Simulation summary

DFT-PBEsol predicts that Y3Ru4Si12 in Cmce has a ρa(300 K) of 150 μΩ-cm, a b-axis resistivity at 300 K of 110 μΩ-cm and a resistivity parallel to c at 300 K of 120 μΩ-cm. DFT (r2SCAN) gives MoPd4 in I4/m a ρa(300 K) of 25 μΩ-cm and a resistivity parallel to c at 300 K of 24 μΩ-cm. DFT (r2SCAN) gives Ti2Nb3Ru in P63/mmc a ρa(300 K) of 39 μΩ-cm and a resistivity parallel to c at 300 K of 76 μΩ-cm. PBEsol+SOC predicts that InSb2Te4 in R-3m has a ρa(300 K) of 80 μΩ-cm and a resistivity parallel to c at 300 K of 60 μΩ-cm. DFT (r2SCAN) predicts that NbVP in Pnma has a ρa(300 K) of 30 μΩ-cm, a b-axis resistivity at 300 K of 43 μΩ-cm and a resistivity parallel to c at 300 K of 43 μΩ-cm. PBEsol+SOC predicts that LuZnSn2 in P4/nmm has a ρa(300 K) of 21 μΩ-cm and a resistivity parallel to c at 300 K of 36 μΩ-cm. DFT (r2SCAN) gives D022 titanium trialuminide a ρa(300 K) of 9.3 μΩ-cm and a resistivity parallel to c at 300 K of 10 μΩ-cm. Experimentally, TiAl3 (I4/mmm) has a resistivity of 20 μΩ cm (film, approximate value). PBEsol+SOC predicts that Zr4InSnC2 in P-6m2 has a ρa(300 K) of 16 μΩ-cm and a resistivity parallel to c at 300 K of 42 μΩ-cm. DFT-PBEsol predicts that Co5Ni in P-62m has a ρa(300 K) of 2.2 μΩ-cm and a resistivity parallel to c at 300 K of 3.7 μΩ-cm. DFT (r2SCAN) predicts that Sc3PtAl3Ge2 in P-62m has a ρa(300 K) of 52 μΩ-cm and a resistivity parallel to c at 300 K of 85 μΩ-cm. DFT (r2SCAN) gives ThSi2-type barium digermanide a ρa(300 K) of 95 μΩ-cm and a resistivity parallel to c at 300 K of 170 μΩ-cm. DFT (r2SCAN) gives ThRu in Cmcm a ρa(300 K) of 23 μΩ-cm, a b-axis resistivity at 300 K of 77 μΩ-cm and a resistivity parallel to c at 300 K of 21 μΩ-cm. PBEsol+SOC predicts that HfCuSi2 in P4/nmm has a ρa(300 K) of 18 μΩ-cm and a resistivity parallel to c at 300 K of 28 μΩ-cm. DFT (r2SCAN) predicts that Sc4InS2 in Cmcm has a ρa(300 K) of 43 μΩ-cm, a b-axis resistivity at 300 K of 62 μΩ-cm and a resistivity parallel to c at 300 K of 130 μΩ-cm. DFT (r2SCAN) gives ZrCu2P2 in P-3m1 a ρa(300 K) of 27 μΩ-cm and a resistivity parallel to c at 300 K of 16 μΩ-cm. DFT (r2SCAN) predicts that La2NiPt3Si4 in P-4m2 has a ρa(300 K) of 38 μΩ-cm and a resistivity parallel to c at 300 K of 140 μΩ-cm. PBEsol+SOC predicts that Hf2Ag in I4/mmm has a ρa(300 K) of 21 μΩ-cm and a resistivity parallel to c at 300 K of 19 μΩ-cm. DFT (r2SCAN) predicts that PtGe2 in Pnnm has a ρa(300 K) of 33 μΩ-cm, a b-axis resistivity at 300 K of 19 μΩ-cm and a resistivity parallel to c at 300 K of 41 μΩ-cm. Experiment gives PtGe2 (Pnnm) a resistivity of 28.2 μΩ cm.